First-principles data

## tetragonal NbP(001) grown on NaCl-type PaAs(100)
r2SCAN+rVV10 results
minimum distance across the interface d_min: 2.48 Å

## Tm₂SiO₅ in P1̄, Cu in an interstitial position (Cuᵢ)
r2SCAN, against HSE06's band edges results
remark: 4f levels left out
donor energy level below the bottom of the conduction band: 1.49 eV
acceptor ionisation energy (EA − EV): 4.90 eV
deepest defect level measured from the nearest band edge: 1.82 eV

## Pd₅PbAs in P4/mmm
DFT (PBEsol) results
spectral reflectance at 589 nm: 63.18 %
n(589 nm): 2.600
extinction coefficient at 589 nm: 3.910
n(193 nm): 1.498
extinction coefficient at 193 nm: 1.781

## La6PtO12 in R-3
DFT (r2SCAN) results
valence-band effective DOS at room temperature: 7.4e+20 per cm³
spacing between the uppermost valence band and the next one of like spin: 0.27 eV
energy distance to the opposite-spin VBM: 0.17 eV

## NiHfO₃ in R3̄
r2SCAN+U results
bulk elastic modulus: 181 GPa

## KScH₂As₂O₈ in C2/c, at T = 300 K
DFT (r2SCAN) results
upper cut-off frequency enclosing 50% of the integrated spectral thermal conductivity κ(ω): 77 cm^-1
upper cut-off frequency enclosing 90% of the integrated spectral thermal conductivity κ(ω): 343 cm^-1

## BaPb in Cmcm
HSE06+SOC results
S (undoped, τ ∝ 1/DOS, 300 K): 2 uV/K
S (undoped, τ ∝ 1/DOS, 600 K): 12 uV/K
S (undoped, τ ∝ 1/DOS, 900 K): 23 uV/K

## Sb(0001)–ML ZrS₂ interface
r2SCAN+rVV10 results
unrelaxed work of adhesion: 0.283 J/m^2
interfacial spacing: 3.268 Å
contact work function: 4.204 eV